First-principles data

CoO (space group #36) / PBE / cell volume: 90.92 Å³ / number of formula units Z: 4